First-principles data

formula; symmetry; method; opposite-spin valence band edge below the VBM [eV]; spin splitting between the conduction band edges [eV]
rhombohedral manganese gallium chromium oxide Mn₂GaCr₃O₈; No. 166; r2SCAN+U; 0.20; 0.20
monoclinic As₂KNpO₈; No. 12; r2SCAN+U; 0.30; 0.80
trigonal potassium sodium plutonium bromide KNaPuBr₆; No. 163; r2SCAN+U; 0.18; 1.17
tetragonal LiOPuTe; No. 129; DFT (r2SCAN); 1.23; 1.40
rhombohedral rubidium yttrium neptunium oxide Rb₃Y₃NpO₈; No. 166; r2SCAN+U; 1.85; 0.21
orthorhombic gadolinium(III) chloride (GdCl₃); No. 63; r2SCAN+rVV10; 0.01; 0.32
Cs2RbVOF5; I4mm; r2SCAN+U; 2.44; 0.77
Rb2AgNp3S8; P1; r2SCAN+rVV10; 0.24; 1.03
Sc2CrF8; C2/m; r2SCAN+U; 4.85; 0.49
triclinic C₈H₂₀Cu₃N₂O₁₄P₄; No. 2; r2SCAN+rVV10; 0.08; 0.12